We ran r2SCAN+rVV10 on C16H16Cl2GaNO3 [P-1] and found that its ΔE(VB1–VB2) is 0.07 eV.